According to PBEsol, MnPt9Au2 [P4/mmm] (+1.5% biaxial strain in the (100) plane) has a unit-cell parameter c of 12.02 Å, a ρ of 19.97 g cm⁻³, a mean distance to the closest neighbouring atom of 2.736 Å, a shortest bond length from Mn to its first coordination sphere of 2.701 Å, a first-shell Mn bond distance (max.) of 2.764 Å and an out-of-plane strain ε_⊥ for the (100) orientation of -2.062 %. At the r2SCAN with HSE06 band edges level, a substitutional Fe impurity at the Li site (Fe_Li) in Li₃NaO₄Si [I4₁/a, No. 88] (16f site at (0.0, 0.39, 0.32), most favorable growth conditions for the defect) shows an E_form (E_F at midgap) of 1.03 eV.